DFT results

[r2SCAN+rVV10] a-Al0.8Sc0.2O0.83N0.447 (remark: a learned potential made the glass): constant-volume specific heat (harmonic approximation, 500 K) = 0.952 J/(g K), constant-volume specific heat (harmonic approximation, 600 K) = 1.00 J/(g K)
[r²SCAN] cadmium sulphide in R3m: lowest Γ-point phonon frequency excluding acoustic modes (imaginary reported as negative) = 38.55 1/cm, average high-frequency dielectric constant = 5.433, polarization-averaged long-wavelength refractive index = 2.331 [observed: CdS (P63mc): electronic permittivity = 5.27 (298 K); CdS (wurtzite, P63mc): refractive index = 2.529]
[r2SCAN+U, scaled to measurement] monocalcium aluminate in P2_1/m: Mn²⁺ emission energy (r2SCAN+U) = 1.82 eV
[r²SCAN] Hf5CN4 in I4/mmm: unit-cell edge length a = 3.214 angstrom, cell parameter along the c axis = 22.79 angstrom, mass per unit volume = 13.55 g cm⁻³, mean NN distance = 2.266 angstrom, shortest interatomic contact = 2.261 angstrom
[r²SCAN] MnLaSbO in P4/nmm: magnitude of the Mn spin magnetic moment with spin-orbit coupling = 4.07 μB
[r²SCAN] Sc3RhPd2Ga3 in P-62m: B0 = 122 GPa
[r²SCAN] InAg2La8 in C2/m: worst-axis resistivity scaling figure of merit ρ0 × λ = 29.3 ×10⁻¹⁶ Ω m²
[PET-MAD-S 1.6 (machine-learned potential)] ZnCuSr2 in R3m, +3.6% uniaxial strain along [11-20], other dimensions held (remark: without LO-TO splitting): highest optical phonon frequency at Γ = 155 1/cm
[r²SCAN] Ga2Ru3Mn in Cmmm: ΔHf = -0.3 eV/atom
[r²SCAN] Ni6Sc12P in Im-3: real part of the dielectric constant at a wavelength of 633 nm = 5.3, imaginary part of the dielectric function at 633 nm = 19
[r²SCAN] V6La6Ca4LiO26 in P-3 (remark: the magnetic order is undecided): magnetization M = 0.1 μB/atom
[r²SCAN] TiPdSi2 in Pmn21: electron-phonon coupling strength λ = 0.570, conduction-electron mean free path at room temperature = 2.594 nm
[r2SCAN with spin–orbit coupling] CdRb2I2Cl2 in Ama2: spin-orbit-induced spin splitting in the valence band = 0.00 meV, spin-splitting energy ΔE (CB) = 0.00 meV, conduction band spin splitting parameter αc = 0.14 eV Å
[r²SCAN] Pt3Ti3Ge2Si in Imm2, +1.6% biaxial strain in the (001) plane: volume per atom = 18 Å^3/atom
[PBEsol with spin–orbit coupling] Sr3Ir4Sn4 in I-43m: phonon cutoff energy = 30 meV
[PBE0] hafnon (hafnium orthosilicate), Si_Hf-V_Hf pair (remark: Si_Hf–v_Hf(-4) may not be converged): metastable (3-/4-) transition level above the valence band = 2.26 eV
[r²SCAN] DyAgZrS4 in Imma: silver 4d occupation number per atom = 9.8, Ag 4d-band center vs. VBM (occupied states) = -2.96 eV, dysprosium 5d occupation number per atom = 1.8, zirconium 4d occupation number per atom = 2.5, sulfur 3p occupation number per atom = 4.7, S 3p-band center vs. VBM (occupied states) = -2.62 eV
[HSE] CaAuO2 in C2/m: theoretical min. direct gap = 2.40 eV, theoretical band gap with SOC = 2.19 eV
[r2SCAN+rVV10 with HSE06 band edges] 1L-MoSSe/1L-GeH: CBM of MoSSe relative to GeH = -0.488 eV
[HSE] NdRh3C in Pm-3m: undoped Seebeck coefficient at room temperature = -5 uV/K, undoped Seebeck coefficient at 600 K = -8 uV/K, undoped Seebeck coefficient at 900 K = -9 uV/K
[r²SCAN] Ir2RhMg3Y3 in P-62m: rigidity modulus = 38.6 GPa, Young's modulus E = 102 GPa, negative ratio of transverse to axial strain = 0.32, mass per unit volume = 7.46 g cm⁻³, incompressibility K = 95.7 GPa, elastic anisotropy (universal index) = 0.39
[r2SCAN+rVV10] C16H16Ag2F6N2O6S4 in P-1: ΔE_hull = 287 meV per atom, cohesive energy Ec = 4.57 eV/atom, mass per unit volume = 2.31 g cm⁻³
[r2SCAN+rVV10] Ti5Te8 in C2/m: B0 = 51 GPa
[r2SCAN+rVV10 shifted to the HSE06 gap] CuBiFr2Br6 in Fm-3m: α_dir(589 nm) = 0.00 per μm, ideal PCE at 0.5 μm absorber thickness (direct transitions only) = 3.5 %
[r2SCAN+U] Ti3MnNd3NaO12 in P1 (remark: 4f levels left out): theoretical min. direct gap = 1.28 eV
[r2SCAN+U] TiFeMgO4 in P4_122: second-order elastic constant C11 = 272 GPa, second-order elastic constant C12 = 94.0 GPa, second-order elastic constant C13 = 138 GPa, second-order elastic constant C33 = 195 GPa, second-order elastic constant C44 = 92.0 GPa, second-order elastic constant C66 = 47.9 GPa
[SevenNet-l3i5 (machine-learned potential)] SnPb2STe2 in P-3m1: B0 = 41 GPa
[r2SCAN+rVV10] tetrafluorobenzene in P2_1/c: electron DOS effective mass = 6.4 mₑ, effective DOS Nc (T = 300 K) = 4e+20 cm⁻³, splitting between the lowest and second-lowest conduction bands = 0.00 eV, hole mass = 4.0 mₑ, valence band DOS mass = 11 mₑ, effective density of states in the valence band at room temperature = 9.4e+20 cm⁻³
[r2SCAN+U] CoAc2CaO6 in P2_1/c: ΔHf = -2.9 eV/atom
[r2SCAN with spin–orbit coupling] PrAsS in Pnma, CB electrons (remark: The undoped crystal's own electrons and holes change the coefficient by 10 μV/K or more up to 10¹⁸ per cm³ at 300 K, up to 10¹⁹ at 600 K and up to 10²⁰ at 900 K, and the second set's often at heavier doping and lower temperature too. Those values hang on the gap, and on giving electrons and holes the same relaxation time. r2SCAN usually makes a gap too narrow. In the DFT code and without spin-orbit coupling, HSE06 gives these bands a gap of 0.05 eV): Seebeck coefficient (1e+18 cm⁻³ doping, 300 K) = -155 uV/K, Seebeck coefficient (1e+19 cm⁻³ doping, 300 K) = -172 uV/K, Seebeck coefficient (1e+20 cm⁻³ doping, 300 K) = -56 uV/K, Seebeck coefficient (1e+21 cm⁻³ doping, 300 K) = -17 uV/K
[r²SCAN] Au2LaO4 in I4_1/a: ΔHf = -1.5 eV/atom
[DFT-LDA] AlBN2 in Pc, (010) surface, 16.9 Å film: VBM depth below vacuum = 5.3 eV